formula, symmetry, system, functional, remark, result
yttrium hafnium oxide Y4Hf3O12, P-1, "point defect Zr_Y, lattice site 2i, frac. coords [0.11, 0.13, 0.4]", r²SCAN with HSE06 band edges, further charges may be stable, unpaired-spin count for q = +1 0.00; unpaired-spin count for q = 0 1
Al5C3N, P6_3/mmc, "point defect V_Al, 4f site at (1/3, 2/3, 0.05)", r²SCAN with HSE06 band edges, -, unpaired-spin count for q = -2 1; unpaired-spin count for q = -3 0.00
lithium magnesium rhenium oxide Li4MgReO6, C2, -, HSE, -, largest unsigned sphere-projected magnetic moment among rhenium sites 0.43 μB
Co-Ni compound Co2Ni13, P-1, -, r²SCAN, -, electronic DOS at the Fermi energy 1.03 per eV per atom
Mg2Cd2Hg2S4TeSe, Cm, 1:1 superlattice, PET-OMat-S (machine-learned potential), -, volume per atom 27.6 Å³ per atom
nickel protactinium oxide Ni3PaO6, R3, -, r²SCAN+U, -, 3d-projected electron count per Ni site in the occupied bands 8.1; centroid of the occupied Ni 3d PDOS (E_VBM = 0) -3.15 eV; 6d-projected electron count per Pa site in the occupied bands 1.6; centroid of the occupied Pa 6d PDOS (E_VBM = 0) -4.30 eV; 5f-projected electron count per Pa site in the occupied bands 1.5; centroid of the occupied Pa 5f PDOS (E_VBM = 0) -2.40 eV
lanthanum palladium tin arsenide LaPd2SnAs, P4/nmm, -, r²SCAN, -, unscreened plasma energy of the conduction electrons 4.11 eV; lowest bare plasma energy over all polarisations 2.71 eV; lowest plasmon frequency 12.35 eV; −ε_1/ε_2 at 633 nm 0.03; solar absorptance of an opaque sample 43 %; visible transmittance T_vis at a film thickness of 10 nm 31 %
lithium bromide LiBr3, R-3m, -, r²SCAN+rVV10, -, principal component of the electric field gradient at the lithium site -0.013 ×10²¹ V/m²; Li-site field-gradient asymmetry parameter 0.00; unsigned quadrupole coupling constant (QCC) of Li 0.012 MHz; highest pure quadrupole resonance frequency of lithium 0.006 MHz
ordered Hf0.75Zr0.25InN2, I4mm, -, r²SCAN+SOC, -, density of states within about 0.4 eV of the Fermi energy 0.169 states/eV per atom
Al(111) on a trigonal boria-structured B2O3(01−11) substrate, -, -, r²SCAN+rVV10, this method failed its lab check, ideal work of separation (W_sep) 0.23 J m⁻²; metal–substrate work of adhesion W_a (not exceeding 2σ_metal) 0.23 J m⁻²; wetting angle 141 °
sodium titanium chloride NaTi2Cl7, P2_1/m, -, r²SCAN+U+rVV10, -, energy above hull (E_hull) 48 meV per atom; ρ_calc 2.40 g/cm^3
Sc6Ni5Cu, Cmmm, -, r²SCAN, -, electronic DOS at the Fermi energy 0.66 per eV per atom
CeAgNSe, P4/nmm, -, r²SCAN, -, energy above hull (E_hull) 36 meV per atom; cohesive energy 4.79 eV atom⁻¹; ρ_calc 7.47 g/cm^3
Pd-Pt-Cu-In compound PdPtCuIn, F-43m, -, r²SCAN, -, electronic DOS at the Fermi energy 0.38 per eV per atom
barium gadolinium sulfide BaGd2S4, Pnma, -, r²SCAN+rVV10, -, principal component of the electric field gradient at the barium site -2.81 ×10²¹ V/m²; Ba-site field-gradient asymmetry parameter 0.95; unsigned quadrupole coupling constant (QCC) of Ba 16.0 MHz; highest pure quadrupole resonance frequency of barium 9.14 MHz
Tl2ScInBr6, R-3, -, r²SCAN+rVV10, -, 6s-projected electron count per Tl site in the occupied bands 2.0; centroid of the occupied Tl 6s PDOS (E_VBM = 0) -4.19 eV; 6p-projected electron count per Tl site in the occupied bands 0.7; 3d-projected electron count per Sc site in the occupied bands 1.6; 5s-projected electron count per In site in the occupied bands 1.9; centroid of the occupied In 5s PDOS (E_VBM = 0) -2.24 eV
F-43m CdTe(110) on Fm-3m Rb2Se(110), -, -, r²SCAN+rVV10 with HSE06 band edges, -, band offset VBM(CdTe) − VBM(Rb2Se) 0.66 eV; band offset CBM(CdTe) − CBM(Rb2Se) -0.68 eV
"glassy C:H (44 at.% H, 1.779 g/cc)", -, -, r²SCAN+rVV10, a learned potential made the glass; this method failed its lab check; its conductivities tend to be low, k_AF (T = 100 K) 0.356 W/mK; k_AF (T = 150 K) 0.538 W/mK; k_AF (T = 200 K) 0.688 W/mK; k_AF (T = 250 K) 0.812 W/mK; k_AF (T = 400 K) 1.07 W/mK; k_AF (T = 500 K) 1.18 W/mK
Cu3O2(SeO4), Cmc21, -, r²SCAN, -, volume per atom 11.7 Å³ per atom
V2O3, C2/c, "(100) surface, ending in O over V", r²SCAN+U, -, azimuthally averaged tensile surface stress 1.8 N/m
Ho-Rh-In compound HoRhIn, P-62m, -, r²SCAN, -, average QTAIM atomic volume of Ho 16.5 Å^3; average QTAIM atomic volume of Rh 24.4 Å^3; average QTAIM atomic volume of In 21.4 Å^3
barium cobalt niobium oxide Ba2CoNbO6, I4/mmm, absolute temperature 300 K, r²SCAN+U, -, median phonon mean free path for heat conduction 7.7 nm; median phonon group velocity (heat-carrying modes) 3.2 km s⁻¹; median phonon lifetime (heat-carrying modes) 4.2 ps
Sc3TiC2Se2, P3m1, -, r²SCAN, -, CIELAB lightness L* 70; CIELAB a* -3; CIELAB b* 5; chroma (C*_ab) 6
Ta-Mn compound Ta7Mn6, R-3m, -, r²SCAN, -, "plasma energy 1.71 eV; √⟨v_F²⟩ 1.43 ×10⁵ m/s; interconnect figure of merit ρλ 26.8 ×10⁻¹⁶ Ω m²; ħω_p,min 1.67 eV; plasma frequency along the direction where it is highest 1.78 eV; ρλ product along the best axis 25.8 ×10⁻¹⁶ Ω m²"
γ-Fe2WO6, -, -, HSE, -, electronic contribution to the dielectric constant 6.13; index of refraction (n) 2.48; optical anisotropy Δn 0.112; sub-bandgap reflectance 0.180; electronic polarizability 14.4 Å³ per formula unit
PbSi3O8, P2/m, -, r²SCAN, -, ρ_calc 6.321 g/cm^3; average nearest-neighbor distance 1.816 angstrom; lattice parameter along the a axis 4.319 angstrom; unit-cell parameter b 2.830 angstrom; lattice constant c 9.014 angstrom; angle β between the conventional lattice vectors a and c 90.09 °
MgGe2O5, P-1, "point defect Mg_Ge, Wyckoff 1b, (x, y, z) = (0, 0, 0.5)", r²SCAN with HSE06 band edges, -, "no-phonon line energy for electron trapping by the defect in charge state -1 3.03 eV; E_rel (e⁻ capture at q = -1) 1.28 eV; mean phonon energy ħω for electron capture at q = -1 62 meV; lower-bound estimate of the Huang–Rhys parameter S for electron trapping in charge state -1 20.5; free-to-bound emission peak (radiative electron capture, initial q = -1) 1.75 eV"
PuMo2Si2C, P4/mmm, -, r²SCAN, -, formation energy per atom -0.46 eV atom⁻¹
KCeGeSe4, P21, -, r²SCAN+rVV10, -, volume per atom 29.1 Å³ per atom
MgS, R3m, "N on S's site, site 3a at 0 0 0.08, in the growth that favours it most", r²SCAN with HSE06 band edges, -, defect formation energy at the valence band maximum (q = 0) 2.44 eV; defect formation energy at the valence band maximum (q = -1) 3.81 eV
LuSc2Sn3O6, C2/m, -, GGA-PBEsol, -, longitudinal sound velocity v_l (polycrystalline) 5.441 km s⁻¹; transverse acoustic velocity v_T in polycrystalline form 2.842 km s⁻¹; θ_D from elastic constants 381.9 K
AgPd2(PO4)2, Fddd, absolute temperature 600 K, r²SCAN, -, median phonon mean free path for heat conduction 23 nm; median phonon group velocity (heat-carrying modes) 2.7 km s⁻¹; median phonon lifetime (heat-carrying modes) 8.0 ps